First-principles data

TiMoSb(001) surface [I4/mmm, #139]; r2SCAN; specific surface energy 0.52 J/m^2